{"formula": "hexagonal La2O3", "sg": "P-3m1", "case": "fluorine–zirconium complex (F_O–Zr_La)", "xc": "HSE06", "E(2+/+) - E_VBM [eV]": 4.62, "E_CBM - E(2+/+) [eV]": 0.68, "E(+/0) - E_VBM [eV]": 4.65, "E_CBM - E(+/0) [eV]": 0.66}
{"formula": "Ca4GeN4", "sg": "P21/c", "case": "interstitial hydrogen (H_i)", "xc": "r²SCAN with HSE06 band edges", "E(+/−) - E_VBM [eV]": 1.68, "E_CBM - E(+/−) [eV]": 0.78}
{"formula": "Sr3WO6", "sg": "R-3", "case": "substitutional fluorine impurity at the oxygen site (F_O), frac. coords [0.03, 0.18, 0.41], Wyckoff symbol 18f", "xc": "r²SCAN with HSE06 band edges", "remark": "further charges may be stable", "E(+/0) - E_VBM [eV]": 3.59, "E_CBM - E(+/0) [eV]": 1.15}
{"formula": "Li2Mg2P3O9N", "sg": "P213", "case": "interstitial H", "xc": "r²SCAN with HSE06 band edges", "E(+/−) - E_VBM [eV]": 4.23, "E_CBM - E(+/−) [eV]": 3.23}
{"formula": "alpha-Al2O3", "sg": "R-3c", "case": "nitrogen–hydrogen complex (N_O–H_i)", "xc": "HSE06", "remark": "N_O–H_i(+4) may not be converged; the host may rearrange around N_O–H_i(+4)", "E(4+/2+) - E_VBM [eV]": 0.63, "E_CBM - E(4+/2+) [eV]": 7.48}
{"formula": "Cd5SeS4", "sg": "R3m", "case": "interstitial Se", "xc": "HSE06", "E(2+/+) - E_VBM [eV]": 0.11, "E_CBM - E(2+/+) [eV]": 1.60, "E(+/0) - E_VBM [eV]": 0.33, "E_CBM - E(+/0) [eV]": 1.38}
{"formula": "BiInO3", "sg": "Pnma", "case": "vacancy on the bismuth sublattice (V_Bi)", "xc": "HSE06", "remark": "further charges may be stable; The perfect crystal gains by a distortion that a defect or a carrier set off in another calculation, so it is probably unstable at 0 K, and these numbers are for the undistorted form", "E(+/−) - E_VBM [eV]": 0.76, "E_CBM - E(+/−) [eV]": 2.93, "E(−/3−) - E_VBM [eV]": 0.86, "E_CBM - E(−/3−) [eV]": 2.83}
{"formula": "Al2CS", "sg": "I-42d", "case": "substitutional erbium impurity at the aluminum site (Er_Al)", "xc": "r²SCAN with HSE06 band edges", "remark": "4f levels left out", "E(2+/+) - E_VBM [eV]": 0.19, "E_CBM - E(2+/+) [eV]": 2.34, "E(+/0) - E_VBM [eV]": 0.88, "E_CBM - E(+/0) [eV]": 1.65}
{"formula": "Sc4C3", "sg": "I-43d", "case": "Mg on Sc's site", "xc": "r²SCAN with HSE06 band edges", "E(0/−) - E_VBM [eV]": 0.00, "E_CBM - E(0/−) [eV]": 1.01}
{"formula": "NaBa3TaO6", "sg": "R-3c", "case": "substitutional nitrogen impurity at the oxygen site (N_O)", "xc": "HSE06", "E(3+/2+) - E_VBM [eV]": 0.59, "E_CBM - E(3+/2+) [eV]": 4.33, "E(2+/0) - E_VBM [eV]": 1.64, "E_CBM - E(2+/0) [eV]": 3.28, "E(0/−) - E_VBM [eV]": 2.15, "E_CBM - E(0/−) [eV]": 2.77}
{"formula": "K2(OH)Br", "sg": "P21/m", "case": "substitutional selenium impurity at the bromine site (Se_Br)", "xc": "HSE06", "E(3+/2+) - E_VBM [eV]": 0.73, "E_CBM - E(3+/2+) [eV]": 4.44, "E(2+/0) - E_VBM [eV]": 1.29, "E_CBM - E(2+/0) [eV]": 3.88, "E(0/−) - E_VBM [eV]": 2.52, "E_CBM - E(0/−) [eV]": 2.65}
{"formula": "Fe2TiSi", "sg": "Fm-3m", "case": "vacancy on the titanium sublattice (V_Ti)", "xc": "r²SCAN with HSE06 band edges", "E(2+/+) - E_VBM [eV]": 0.38, "E_CBM - E(2+/+) [eV]": 1.55, "E(+/0) - E_VBM [eV]": 0.40, "E_CBM - E(+/0) [eV]": 1.53, "E(0/−) - E_VBM [eV]": 0.79, "E_CBM - E(0/−) [eV]": 1.14}
{"formula": "cubic Y2O3", "sg": "Ia-3", "case": "F on O's site next to F on O's site", "xc": "PBE0", "E(2+/0) - E_VBM [eV]": 5.08, "E(0/−) - E_VBM [eV]": 5.60, "E(−/2−) - E_VBM [eV]": 5.98}
{"formula": "Sr6Y2Al4O15", "sg": "C2", "case": "interstitial hydrogen (H_i)", "xc": "HSE06", "E(+/−) - E_VBM [eV]": 3.87, "E_CBM - E(+/−) [eV]": 1.85}
{"formula": "spinel ZnIn2O4", "case": "substitutional lithium impurity at the zinc site (Li_Zn)", "xc": "DD-RSH-CAM", "remark": "further charges may be stable", "E(0/−) - E_VBM [eV]": 1.45, "E_CBM - E(0/−) [eV]": 2.73}
{"formula": "Al5As3S3", "sg": "Pmm2", "case": "sulfur on the aluminum site (S_Al), 1a site at (0, 0, 0)", "xc": "DD-RSH-CAM", "E(−/3−) - E_VBM [eV]": 2.28, "E_CBM - E(−/3−) [eV]": 0.39}
{"formula": "Li2Mg2(SO4)3", "sg": "Pbcn", "case": "substitutional aluminum impurity at the magnesium site (Al_Mg)", "xc": "DD-RSH-CAM", "E(+/−) - E_VBM [eV]": 7.54, "E_CBM - E(+/−) [eV]": 3.51}
{"formula": "Ca5Sn2As6", "sg": "Pbam", "case": "interstitial hydrogen (H_i)", "xc": "r²SCAN+rVV10 with HSE06 band edges", "E(+/−) - E_VBM [eV]": 0.69, "E_CBM - E(+/−) [eV]": 0.11}
{"formula": "RhSb2", "sg": "P21/c", "case": "substitutional selenium impurity at the antimony site (Se_Sb), at (0.16, 0.14, 0.83) on a 4e lattice site", "xc": "HSE06", "E(+/0) - E_VBM [eV]": 0.12, "E_CBM - E(+/0) [eV]": 0.00}
{"formula": "SnTe", "sg": "Pnma", "case": "substitutional lithium impurity at the tin site (Li_Sn)", "xc": "DD-RSH-CAM", "E(0/−) - E_VBM [eV]": 0.00, "E_CBM - E(0/−) [eV]": 0.35}
{"formula": "AlN", "case": "substitutional boron impurity at the aluminum site (B_Al)", "xc": "r²SCAN", "E(+/0) - E_VBM [eV]": 0.04}
{"formula": "trirutile ZnTa2O6", "case": "substitutional cobalt impurity at the zinc site (Co_Zn)", "xc": "r²SCAN with HSE06 band edges", "remark": "further charges may be stable", "E(0/−) - E_VBM [eV]": 3.79, "E_CBM - E(0/−) [eV]": 0.67}
{"formula": "amorphous Zn20Sn20O60 (at.%)", "case": "substitutional carbon impurity at the oxygen site (C_O), avg. over sites", "xc": "HSE06", "remark": "this method failed its lab check; a learned potential made the glass; only 3 of 6 sites gave a value; often metastable", "E(2+/+) - E_VBM [eV]": 2.91, "E_CBM - E(2+/+) [eV]": -0.36}
{"formula": "HfZrO4", "sg": "Pc", "case": "gallium–titanium complex (Ga_Hf–Ti_Hf), ordered alloy structure", "xc": "HSE06", "E(0/−) - E_VBM [eV]": 0.95, "E_CBM - E(0/−) [eV]": 4.63, "E(−/2−) - E_VBM [eV]": 3.95, "E_CBM - E(−/2−) [eV]": 1.63, "E(2−/3−) - E_VBM [eV]": 5.18, "E_CBM - E(2−/3−) [eV]": 0.40}